Simulation summary

crystal, symmetry, functional, result
Sn3Se4S2, Cm, r²SCAN+D3(BJ), conventional cell volume 906.9 Å³; number of formula units Z 4; volume per atom 25.19 Å³
K2SnSiH6, Pm, r²SCAN+rVV10, unit cell volume 169.1 Å³; number of formula units Z 1